Q: What does r2SCAN give for SrNb2O6 (P21/c)?
A: The F_vib including zero-point energy at 50 K is 67 meV/atom, the F_vib including zero-point energy at 100 K is 65 meV/atom, the F_vib including zero-point energy at 200 K is 56 meV/atom, the F_vib including zero-point energy at 298 K is 40 meV/atom, the F_vib including zero-point energy at 600 K is -47 meV/atom and the F_vib including zero-point energy at 1000 K is -216 meV/atom.

Task: estimate the r2SCAN result for Fe₆Ge₂Si (No. 189).
Answer: spectral width of the indefinite-permittivity range 0.00 eV and mean ε2 over 800–2500 nm (interband only, no Drude term) 41